DFT results

Q: What does DFT (r2SCAN) give for the (001) surface of ZrMoGe [Pnma] (4.1 Å film)?
A: The surface energy is 2.31 J/m².

Task: estimate the DFT (r2SCAN) result for Ag₂CdSiO₄(101) surface [I-4].
Answer: surface energy 0.55 J/m²

Q: What does r2SCAN+U give for the (110) surface of alpha-MnMoO4 [C2/m] (ending in O over O and Mn2O4)?
A: The surface energy is 0.26 J/m².

Q: What does r2SCAN+U give for MnSc₂O₄(100) surface [Fd-3m] (outermost layer half a plane of Mn, subsurface 2 O)?
A: The surface energy is 1.33 J/m².